Within r2SCAN+rVV10, TlScS2 in P-3m1, no. 164 is found to have a total spin moment of 0.00 μB/formula unit. Within RPBE, Zr2Ga in I4/mcm, no. 140 is found to have a total spin moment of 0.00 μB/formula unit. Within PBEsol+SOC, EuCuBi in P6_3/mmc, no. 194 is found to have a total spin moment of 6.96 μB/formula unit. Within optB86b-vdW, scheelite-type rubidium perrhenate is found to have a total spin moment of 0.00 μB/formula unit. WVO4 in P2_1/c, no. 14 was studied in GGA-PBE, where its total spin moment equals 2.33 μB/formula unit. samarium monotelluride in Pm-3m, no. 221 was studied in HSE06 hybrid DFT (remark: 4f moments left out; the magnetic order is undecided), where its total spin moment equals 0.73 μB/formula unit. Cs2AcF5 in Pnma, no. 62 was studied in r2SCAN meta-GGA, where its total spin moment equals 0.00 μB/formula unit. Td-tungsten telluride was studied in HSE06 hybrid DFT, where its total spin moment equals 0.00 μB/formula unit. HoPt4B in P6/mmm, no. 191 was studied in r2SCAN meta-GGA (remark: 4f moments left out), where its total spin moment equals 0.00 μB/formula unit. manganese monoxide in Pbca, no. 61 was studied in r2SCAN meta-GGA, where its total spin moment equals 0.00 μB/formula unit. Within GGA-PBEsol, Fe4GaGe3 in R3 is found to have a total spin moment of 5.11 μB/formula unit. Within GGA-PBEsol, InHf6N3 in P2_1/m, no. 11 is found to have a total spin moment of 0.00 μB/formula unit. Within r2SCAN meta-GGA, TcIrGa4 in F222, no. 22 is found to have a total spin moment of 0.00 μB/formula unit. TiSiH in Cmcm was studied in r2SCAN meta-GGA, where its total spin moment equals 0.00 μB/formula unit. Within r2SCAN meta-GGA, NdThSbS in R3m, no. 160 (remark: 4f moments left out) is found to have a total spin moment of 0.00 μB/formula unit. Ni3SnTe4 in C2/m was studied in r2SCAN+rVV10, where its total spin moment equals 0.00 μB/formula unit. Within r2SCAN+rVV10, Ba2HfTe2Se2 in Pbam, no. 55 is found to have a total spin moment of 0.00 μB/formula unit. Within HSE06+D3, HgBrCl in Pmmn is found to have a total spin moment of 0.00 μB/formula unit. Mn2Rh6B in Fm-3m, no. 225 was studied in GGA-PBEsol (remark: other calculations of this phase find no net moment), where its total spin moment equals 7.06 μB/formula unit. Within r2SCAN+D4, BiGeTe3 in P-31m is found to have a total spin moment of 0.00 μB/formula unit. Within r2SCAN meta-GGA, Ta3VGa2C2 in P3m1, no. 156 is found to have a total spin moment of 0.00 μB/formula unit. Within r2SCAN meta-GGA, TlMnVS3 in Cmcm, no. 63 is found to have a total spin moment of 0.00 μB/formula unit. τ-MnAl in P4/mmm was studied in GGA-PBEsol (remark: other calculations of this phase find no net moment), where its total spin moment equals 2.26 μB/formula unit. Bi11Sc12O44(PO4) in C2, no. 5 was studied in r2SCANh, where its total spin moment equals 0.00 μB/formula unit.